Computed values

At the r²SCAN level, LiNiF$_3$ [R$\bar{3}$c, no. 167] shows a bulk modulus of 99 GPa.

At the r²SCAN level, interstitial N in Mg3Si2 [P4/mbm] shows a volume that one added N atom takes up of 5.7 Å³ and a change of the cell's net moment with one N atom added of 0.00 μB.

According to r²SCAN, VCuSn$_4$ [P4/mcc, no. 124] (remark: The state that began with all its spins parallel has lost its moments, and lies 46 meV per spin above this order in r2SCAN, which is far less than parallel spins do in the model. So its spins don't follow the model, and none of these values can be relied on) has a mean spins with what they induce (V) of 1.68 μB.

At the r²SCAN level, Hf$_5$CrSb$_2$ [I4/mcm, no. 140] shows an electrons per atom (filled shells, Sb 5p) of 3.6 and a band centre from the Fermi level (filled shells, Sb 5p) of -3.95 eV.

At the r²SCAN level, CaMg$_6$Al [Amm2, no. 38] shows an absorption of a small sphere in water (400 to 700 nm) of 10 μm²/μm³ and an absorption of a small sphere in water (700 to 1350 nm) of 2.6 μm²/μm³.

At the r²SCAN level, BaTa2V2O11 [R-3m] (remark: has imaginary modes) shows an electronic permittivity of 4.08, a refractive index of 2.02, a birefringence of 0.115, a reflectance below the gap of 0.114, an electronic polarisability of 30.4 Å³ per formula unit and a highest polar longitudinal frequency of 1057 cm-1.

According to HSE06, CaAgSeF [P4/nmm, no. 129] has an electronic permittivity of 5.21, a refractive index of 2.28, a birefringence of 0.234, a reflectance below the gap of 0.153 and an electronic polarisability of 10.2 Å³ per formula unit.

At the r²SCAN+rVV10 level, MgCr$_2$Te$_4$ [Fd$\bar{3}$m, no. 227] shows a Curie temperature of 176 K, a mean field temperature of 340 K, a Curie Weiss temperature of 340 K and a magnon bandwidth of 94 meV.

According to r²SCAN+rVV10, Cs$_2$P$_2$Se$_6$ [Immm, no. 71] has a mean phonon frequency (Cs) of 58 cm-1, a mean phonon frequency (P) of 368 cm-1 and a mean phonon frequency (Se) of 124 cm-1.

At the PBEsol level, Ca$_2$Cd$_2$AsS$_2$Cl [Imm2, no. 44] shows a lowest optical phonon at the zone centre (negative if imaginary) of -28.53 cm⁻¹.

At the r²SCAN level, La$_3$Pt$_8$In [R3m, no. 160] shows a resistivity times mean free path along worst axis of 23.6 ×10⁻¹⁶ Ω m².

At the r²SCAN+rVV10 level, AuInS2 [Ibam] shows an energy above hull of 29 meV/atom, a cohesive energy of 3.63 eV/atom, a density of 6.56 g/cm³ and a formation energy with spin-orbit coupling of -0.467 eV/atom.

According to r²SCAN, with independent particles, Ta$_5$Sn$_2$Ge [I4/mcm, no. 140] has a film's extinction coefficient k at 193 nm of 2.15, a film's refractive index n at 193 nm of 2.29 and a thickness for an optical density of 3 at 193 nm of 48 nm.

At the LDA level, ScAlN2 [R-3m] shows a hole mass (harmonic mean over directions) of 0.460 m_e.

According to HISS, Ta$_6$W$_5$Ru [Immm, no. 71] has a density of states within about 0.4 eV of the Fermi level of 0.482 states/eV per atom.

At the r²SCAN level, LiPaCS [R-3m] shows a hole mass (in the ab plane) of 0.82 m_e.

At the PET-OMat-S (machine-learned potential) level, TaMoB [Cmcm, no. 63] shows a lowest optical phonon at the zone centre (negative if imaginary) of 128.6 cm⁻¹.

At the HSE06 level, KNbOI$_4$ [C2, no. 5] shows a calculated band gap of 1.48 eV.

According to r²SCAN+rVV10, amorphous Si$_{0.68}$Al$_{0.18}$Ca$_{0.14}$O$_{1.18}$N$_{0.393}$ (remark: a learned potential made the glass) has a mean Born charge (Al) of 2.77 e, a mean Born charge (Ca) of 2.40 e, a mean Born charge (N) of -2.13 e, a mean Born charge (O) of -1.82 e and a mean Born charge (Si) of 3.15 e.

At the rVV10 level, a 2D sheet of W$_3$Mo$_2$S$_5$Se$_5$ [Cm, no. 8] (1L) shows a cleavage energy of 0.45 J/m2.

At the r²SCAN level, Zr$_2$Zn$_3$Al [Pmm2, no. 25] shows a bulk modulus of 116 GPa.

At the r²SCAN level, Mn$_2$Co$_4$Ga [R$\bar{3}$m, no. 166] shows a volume of 11.8 Å³/atom.

At the r²SCAN+U level, a substitutionally disordered alloy of Rh$_{0.75}$W$_{0.25}$O$_2$ [P4$_2$/mnm, no. 136] shows a formation energy of -1.38 eV/atom.

According to r²SCAN, La$_2$Sc$_4$Sn$_3$O$_2$ [I4/mmm, no. 139] has an electrons per atom (filled shells, La 5d) of 2.1, a band centre from the Fermi level (filled shells, La 5d) of -2.05 eV, an electrons per atom (filled shells, La 4f) of 0.1, a band centre from the Fermi level (filled shells, La 4f) of -1.63 eV, an electrons per atom (filled shells, Sc 3d) of 1.6 and a band centre from the Fermi level (filled shells, Sc 3d) of -2.64 eV.

According to r²SCAN, MgAg$_6$Al$_2$ [C2/c, no. 15] has a formation energy of -0.06 eV/atom.

According to r²SCAN+U, KMnF$_3$ [Imma, no. 74] has a distance to the next valence band of its spin of 0.00 eV.

At the r²SCAN with HSE06 band edges level, a Ga$_\text{i}$ center in cuspidine-type Pr$_4$Ga$_2$O$_9$ (remark: further charges may be stable; 4f levels left out) shows a transition level above valence band (+3/+1) of 2.75 eV and a transition level below conduction band (+3/+1) of 2.40 eV.

According to r²SCAN, MgPd4GaAl2 [R-3m] has a bulk modulus of 148 GPa.

At the r²SCAN level, InIrSe$_3$ [R$\bar{3}$, no. 148] shows an energy above hull of 56 meV/atom, a cohesive energy of 3.90 eV/atom, a density of 8.06 g/cm³ and a formation energy with spin-orbit coupling of -0.477 eV/atom.

According to HSE06, Ni$_5$S$_7$O [Cm, no. 8] has a calculated band gap of 0.00 eV.

According to HSE06+SOC, electrons in MgAl2S4 [R-3m] has a highest power factor over relaxation time (with a coefficient of at least 100 microvolt per K, 300 K) of 23 ×10¹⁰ W/(m K² s).

At the r²SCAN+rVV10 level, NaCu$_2$TeCl$_8$ [P$\bar{1}$, no. 2] shows an energy above hull of 43 meV/atom, a cohesive energy of 2.84 eV/atom, a density of 3.19 g/cm³ and a formation energy with spin-orbit coupling of -0.965 eV/atom.